largely disordered LuMo on amorphous HfO2 by r²SCAN with HSE06 band edges (remark: a learned potential made the glass; doubtful) => hole barrier 4.48 eV